| Formula | Space group | Functional | Density [g/cm^3] | Crystal binding energy relative to isolated atoms [eV atom⁻¹] |
|---|---|---|---|---|
| BeLi₃F₅ | P2₁ | DFT-r2SCAN | 2.23 | 4.68 |